Calculated properties

Within r2SCAN, As<sub>2</sub>BaCu<sub>4</sub> (Cmmm, no. 65) is found to have an absolute value of eQV_zz/h at the arsenic nucleus of 39.6 MHz and a highest As NQR frequency of 21.5 MHz. C<sub>4</sub>H<sub>2</sub>ClF<sub>6</sub>N<sub>3</sub>O (P-1, no. 2) was studied in r2SCAN+rVV10, where its absolute value of eQV_zz/h at the chlorine nucleus equals 69.1 MHz and its highest Cl NQR frequency equals 34.6 MHz. Within r2SCAN, Hf<sub>2</sub>Ni<sub>2</sub>Ti (P4/mbm, no. 127) is found to have an absolute value of eQV_zz/h at the titanium nucleus of 16.6 MHz, a highest Ti NQR frequency of 3.55 MHz, a principal EFG component V<sub>zz</sub> at the Ni site of 6.26 ×10²¹ V/m², a Ni-site field-gradient asymmetry parameter of 0.12, an absolute value of eQV_zz/h at the nickel nucleus of 24.5 MHz and a highest Ni NQR frequency of 12.3 MHz. Within r2SCAN, Y3InN2 (P63/mmc) is found to have an absolute value of eQV_zz/h at the nitrogen nucleus of 0.155 MHz and a highest N NQR frequency of 0.117 MHz.